DFT results

* Ti4IrAg (P4/mmm): vdW-DF3-opt2 unit-cell volume (Z = 1) 96.73 Å³
* cubic Rh7 Si1 (Fm-3m, no. 225): r²SCAN volume of the conventional unit cell 432.0 Å³, number of atoms in the cell 32
* CsRbBi2F8 (C2): r²SCAN volume of the conventional unit cell 457.6 Å³, number of formula units Z 2, volume per atom 19.06 Å³
* trigonal Au1 Cu2 Ni6 Sn3 (P-3m1, no. 164): GGA-PBEsol unit cell volume (Z = 1) 159.7 Å³, volume per atom 13.31 Å³
* hexagonal C1 Mo1 N1 Ta1 (P-6m2, no. 187): r²SCAN conventional cell volume (4 atoms) 49.20 Å³, volume per atom 12.30 Å³
* W2MoS6 (Cm): PET-MAD-S 1.6+D3(BJ) (machine-learned potential) conventional cell volume (Z = 2) 320.9 Å³, volume per atom 17.83 Å³
* 1T-PdSe2: r2SCAN+D3(BJ) unit cell volume (Z = 1) 59.16 Å³
* zinc-blende InAs (F-43m, no. 216): GFN1-xTB (tight binding) unit cell volume 225.3 Å³, number of formula units Z 4
* low-temperature monoclinic BiPO4: r²SCAN unit-cell volume (Z = 4) 297.1 Å³
* tetragonal Be2 Se1 Te1 (I-42d, no. 122): TM unit cell volume 309.1 Å³, number of formula units Z 4
* Ti2GeO3 (Imm2): r2SCAN+U conventional cell volume (24 atoms) 312.5 Å³
* Hf2GeN (P63/mmc): r2SCAN+SOC conventional cell volume (Z = 2) 121.2 Å³